* Tl₂RbCsTe₂ (space group P3̄m1): r2SCAN+rVV10 V/N 38.8 Å^3/atom
* PaCa₂N₃ (space group C2/m): r2SCAN mass per unit volume 6.36 g/cm³, energy above the lowest-energy combination of other phases -117 meV per atom, cohesion energy 5.83 eV per atom
* ordered Ba₀.₅Ca₀.₅O (space group Pnma): HSE06 calculated minimum vertical gap between the valence and conduction bands 4.27 eV
* chalcopyrite zinc tin phosphide (space group I4̄2d), neutral Zn vacancy defect, μ_Zn at the Zn-rich limit: r2SCAN+rVV10 formation enthalpy 3.19 eV
* SnMgCa₂ (space group P4/mmm): r2SCAN bare intraband plasma frequency ħω_p 3.84 eV, lowest unscreened intraband plasma energy over electric-field directions 2.84 eV, lowest plasmon energy 11.05 eV, threshold photon energy ħω_ib for interband absorption 0.43 eV, Q_LSP (−ε′/ε″) at 633 nm 0.06, solar absorptance αs (opaque) 42 %
* Ir₂CoV (space group P4/mmm): r2SCAN optical absorption per unit volume of a small spherical particle in water between 400 and 700 nm 6.7 μm²/μm³, optical absorption per unit volume of a small spherical particle in water between 700 and 1350 nm 2.2 μm²/μm³
* baddeleyite-type hafnium oxide, Cu–Zr complex (Cuᵢ–Zr_Hf): HSE06 metastable ε(+/0) − Ev 4.87 eV, metastable donor ionization energy (+/0) 0.82 eV, metastable acceptor ionization energy (0/-) 4.65 eV, metastable Ec − ε(0/-) 1.03 eV
* CaNaSb (space group P6̄2m): r2SCAN+rVV10 hole eff. mass (ab plane) 1.9 m0, hole mass parallel to the c-axis 0.22 m0
* germanium diiodide (GeI₂) (space group R3̄m), H in an interstitial position: r2SCAN+rVV10, against HSE06's band edges trap depth of the deepest defect level, relative to the nearest band edge 1.10 eV, donor ionization energy 1.49 eV, energy of the defect's acceptor level (E_VBM = 0) 1.10 eV, H⁺ interstitial formation energy at the valence band edge 0.83 eV
* β-silver iodide (space group P6₃mc): BEEF-vdW bulk modulus B0 21 GPa; vs experiment: bulk modulus 24 GPa (B4, 295 K)
* Sr2GeO4 (space group Ama2), -1% biaxial strain in the (010) plane: SevenNet-l3i5 (machine-learned potential) V/N 16.0 Å^3/atom
* Sr3LaAl3TaO12 (space group Amm2): r2SCAN (remark: the magnetic order is undecided) magnetic moment per atom 0.05 μ_B/atom
* BaAg2Hg2O4 (space group P4/nbm): r2SCAN shifted to the HSE06 gap calculated absorption edge offset above Eg 0.64 eV, photon energy hν at the 10 per micron onset of direct absorption 3.39 eV, coefficient of direct absorption for 589 nm light 0.00 per μm, ideal PCE at 0.5 μm absorber thickness (direct transitions only) 7.1 %
* silicon arsenide (SiAs) (space group R3̄m): HSE06 calculated electronic band gap of a single layer 2.54 eV
* ZnAgAsO₄ (space group I4̄), p-type conduction: HSE06+SOC Seebeck coefficient at 900 K and a carrier concentration of 1e+18 cm⁻³ 826 μV/K, Seebeck coefficient at 900 K and a carrier concentration of 1e+19 cm⁻³ 628 μV/K, Seebeck coefficient at 900 K and a carrier concentration of 1e+20 cm⁻³ 429 μV/K, Seebeck coefficient at 900 K and a carrier concentration of 1e+21 cm⁻³ 230 μV/K
* Al₂Ga₂AsSb₃ (space group C2): PBEsol longitudinal wave velocity of the polycrystalline aggregate 4.547 km/s, transverse sound velocity vt of the polycrystalline aggregate 2.584 km/s, Debye temperature from elastic constants 284.0 K